Computed values

| compound | symmetry | method | remark | result |
|---|---|---|---|---|
| Lu2GaAlO6 | P21/c | r2SCAN meta-GGA | - | magnetic moment 0.00 μB/formula unit |
| La2Mn2Si2N | C2/m | r2SCAN meta-GGA | - | magnetic moment per formula unit 0.00 μB |
| LiVO2(SO4) | Pna2_1 | r2SCAN+U | - | magnetic moment 0.00 μB per formula unit |
| Zn15BeO16 | Cm | r2SCANh | - | net moment 0.00 μB/formula unit |
| La3FeInS7 | P63 | SCAN+rVV10 | not the ground state | net moment 4.00 μB/formula unit |
| Lu2Se2S | Immm | r2SCAN+rVV10 | - | total spin moment per formula unit 0.00 μB |
| YInW2N6 | Pbca | r2SCAN+rVV10 | - | magnetic moment 0.00 μB per formula unit |
| Ta3FePd | Cmme | HSE06 hybrid DFT | another spin order may be lower | total spin moment per formula unit 1.99 μB |